At the revPBE level, NaFeO2 in Pna21 shows a formation energy of -1.45 eV/atom. In the lab, NaFeO2 (Pna21) shows a formation enthalpy of -698.3 kJ/mol, or -1.809 eV/atom (orthorhombic, 298 K).